DFT-PBEsol gives AsGa7P2Sb4 (R3m) a unit cell volume (hexagonal axes) of 1060 Å³ and a number of atoms in the cell of 42.